DFT results

crystal	space group	system	functional	remark	substitution energy E_sub [eV]
orthorhombic GaIn5As3Sb3	No. 25	substitutional Si on the In site (site 5 of 5), 1-in-10 replacement	BEEF-vdW	doubtful	1.02